Simulation summary

We ran GW (G0W0@r2SCAN) on orthorhombic In3Ga2AlP6 in #21 and found that its computed E_g^dir is 2.065 eV.
When a film of InVO4(011) on SmSI(0001) is calculated with r2SCAN+rVV10 with HSE06 band edges (remark: 4f levels left out), the VBO (film − the substrate) is -2.07 eV and the CBO (film − the substrate) is -0.60 eV.
We ran r2SCAN+U on triclinic La4CuMn3O12 in #2 and found that its site-resolved magnetic moment (Cu) is -0.65 Bohr magnetons.
When orthorhombic TiCuB in #63 is calculated with r2SCAN (remark: metallic, and in good metals electrons carry most of the heat), the Pugh's ratio B/G is 1.39, the longitudinal sound velocity is 7.78 km s⁻¹, the v_t is 4.71 km s⁻¹, the average sound speed v_avg is 5.21 km s⁻¹, the Debye temp. is 701 K and the amorphous limit of the lattice thermal conductivity is 2.0 W/(m·K).
When monoclinic Na2LaYS4 in #10 is calculated with SevenNet-0 (machine-learned potential), the enthalpy of formation is -1.9 eV/atom.
When F on O's site in dolomite-type BaTi(BO3)2 in R-3 is calculated with r2SCAN with HSE06 band edges (remark: further charges may be stable; The perfect crystal gains by a distortion that a defect or a carrier set off in another calculation, so it is probably unstable at 0 K, and these numbers are for the undistorted form), the (+1/0) defect level above the top of the valence band is 3.23 eV and the (+1/0) defect level below the bottom of the conduction band is 1.01 eV.
When amorphous As29Ge16Si13Te42 is calculated with r2SCAN+rVV10 (remark: a learned potential made the glass; its conductivities tend to be high), the Cahill-Pohl minimum thermal conductivity at 300 K is 0.29 W/(m·K), the high-temperature minimum thermal conductivity (Cahill model) is 0.30 W/(m·K), the longitudinal sound velocity v_l is 2.51 km s⁻¹ and the transverse sound velocity is 1.40 km s⁻¹.
We ran LDA on orthorhombic CuAlTiS4 in #74 and found that its near-Fermi-level density of states (DOS, window half-width ≈ 0.4 eV) is 0.234 states/eV per atom.
We ran r2SCAN with HSE06 band edges on O on the F site in tetragonal K3Zn2F7 in #139 (on the 8g position, fractional coordinates 0, 0.5, 0.09) and found that its ZPL energy for electron capture by the 0 charge state is 3.55 eV.
We ran isotropic Eliashberg theory in r2SCAN on trigonal ScMo2C2H in #164 (spin-orbit: if heavy) and found that its T_c (isotropic Migdal–Eliashberg) is 11.4 K.
We ran r2SCAN on tetragonal MgZrRh in #129 and found that its Fermi-level density of states is 0.49 per eV per atom.
We ran LDA on tetragonal MoSn2 in #140 and found that its near-Fermi-level density of states (DOS, window half-width ≈ 0.4 eV) is 0.443 states/eV per atom.
We ran r2SCAN on Pd5AuSb in P4/mmm and found that its average volume per atom is 17 A^3/atom.
We ran r2SCAN on triclinic KAgS2O7 in #2 and found that its ΔE_hull is 0.0 meV per atom, its E_coh is 4.13 eV/atom and its crystal density is 3.41 g cm⁻³.
We ran strained cells' stresses (r2SCAN+rVV10) on Ga4SnSe7 in Pc and found that its longitudinal elastic modulus (AMSET input) is 56 GPa.
When triclinic Mn3V2Si3O12 in #2 is calculated with HSE06, the computed band gap E_g is 3.0 eV.
When cubic Ca6TiO8 in #225 is calculated with r2SCAN, the Pugh's ratio B/G is 1.48, the longitudinal sound velocity is 8.13 km s⁻¹, the v_t is 4.85 km s⁻¹, the average sound speed v_avg is 5.36 km s⁻¹, the Debye temp. is 664 K and the amorphous limit of the lattice thermal conductivity is 1.7 W/(m·K).
We ran r2SCAN+rVV10 on orthorhombic Ba2CuZrS5 in #36 and found that its computed band gap E_g is 0.0 eV.
We ran r2SCAN+rVV10 with HSE06 band edges on C on the As site in tetragonal Ba13Sn8Si6As22 in #121 (Wyckoff site 8g, x = 0.19, y = 0, z = 0.5, growth conditions minimizing the defect's E_form) (remark: further charges may be stable) and found that its defect formation energy with E_F halfway between the VBM and CBM is 2.61 eV.
When the (11-20) surface of hexagonal Sr2Zn2Sb2O in #194 (top layer Sr2Zn2Sb2O, then Sr2Zn2Sb2O, from the bulk band edges) is calculated with HSE06, the conduction band minimum below the vacuum level is 2.7 eV.
We ran HSE06 on the (100) surface of tetragonal BaAl2Ge2 in #139 (8.5 Å thin film) (remark: doubtful: it includes the strain energy of another functional's geometry) and found that its γ_surf is 0.8 J m-2.
We ran r2SCAN+rVV10 on MnPdTe3 in Pm and found that its resistivity × MFP, worst axis is 30.7 ×10⁻¹⁶ Ω m² and its degree of spin polarization of the current is 62 %.
We ran BEEF-vdW on cubic MgRuCuSn in #216 and found that its average volume per atom is 16 A^3/atom.
When MgCdO2 in R-3m (+2% biaxial strain in the (0001) plane) is calculated with PET-OMat-S (machine-learned potential), the average volume per atom is 12 A^3/atom.
When Li on the Cd site in rhombohedral ordered Cd0.8Zn0.2Se in #160 (3a (0, 0, 0.2), allowed μ_i giving the lowest defect ΔH_f) is calculated with r2SCAN+rVV10 with HSE06 band edges (remark: further charges may be stable), the formation energy E_f of the defect with charge +1 for a Fermi level at the top of the valence band is 1.44 eV and the formation energy E_f of the defect with charge -1 for a Fermi level at the top of the valence band is 1.05 eV.
We ran r2SCAN on hexagonal Y2FeRh3 in #194 and found that its bulk modulus B is 141 GPa.
When p-type transport in xenotime-type holmium orthoarsenate is calculated with HSE06, the maximum PF/τ at 300 K is 31 ×10¹⁰ W/(m K² s), the maximum PF/τ at 600 K is 57 ×10¹⁰ W/(m K² s) and the maximum PF/τ at 900 K is 66 ×10¹⁰ W/(m K² s).
We ran r2SCAN+U shifted to the HSE06 gap on monoclinic TlFeF4 in #15 and found that its refractive index (589 nm, 37° from c) is 1.80, its real part of the refractive index for E ∥ b at 589 nm is 1.82 and its RI at 589 nm (vibration direction 17° from a) is 1.83.
We ran r2SCAN on tetragonal SrTaNiAs2 in #119 and found that its average volume per atom is 21 A^3/atom.
We ran r2SCAN+rVV10 on amorphous Si78Ge12Al10 oxide (remark: a learned potential made the glass; this method failed its lab check; its conductivities tend to be low) and found that its 600 K thermal conductivity by the Allen-Feldman (AF) method is 0.992 W/(m·K).
When orthorhombic Y11Au4In9 in #65 is calculated with r2SCAN, the net magnetic moment μ is 0.0 μ_B/atom.
When a sheet of NaTaBr6 in C2/m (1 layer) is calculated with SG4, the hole conductivity effective mass (directional harmonic mean) is 2.267 m0.